Q: What does hybrid DFT (HSE06) give for PdSb2F12 [P-1, #2]?
A: The theoretical least direct gap is 2.89 eV, the theoretical band gap with spin-orbit coupling is 2.87 eV and the theoretical least direct gap with spin-orbit coupling is 2.89 eV.